DFT results

* Ca$_{2}$AuAs$_{2}$ (space group C2/m, No. 12): r2SCAN interband ε2 (0.5 eV) 4.2, interband ε2 (0.75 eV) 3.0, interband ε2 (1 eV) 2.8, interband ε2 (1.25 eV) 6.7, interband ε2 (1.5 eV) 11, interband ε2 (2 eV) 13
* La$_{2}$Pt$_{3}$GaAl$_{4}$ (space group P$\bar{4}$m2, No. 115): r2SCAN interband ε2 (0.5 eV) 79, interband ε2 (0.75 eV) 47, interband ε2 (1 eV) 28, interband ε2 (1.25 eV) 21, interband ε2 (1.5 eV) 25, interband ε2 (2 eV) 13